Computed values

1. Rb5AsS4F2 [No. 38]: r²SCAN+rVV10 splitting of the top two valence bands 0.06 eV
2. Cr2WV [No. 216]: DFT (r2SCAN) interband imaginary permittivity ε″ at 0.5 eV 52, interband imaginary permittivity ε″ at 0.75 eV 45, interband imaginary permittivity ε″ at 1 eV 26, interband imaginary permittivity ε″ at 1.25 eV 22, interband imaginary permittivity ε″ at 1.5 eV 32, interband imaginary permittivity ε″ at 2 eV 29